According to HSE, Na2PdC4 [P21/c] has a total spin moment per formula unit of 0.00 μB.
At the r²SCAN level, Hf$_4$Zr$_{16}$O$_{37}$S [P1] shows a total spin moment per formula unit of 0.00 μB.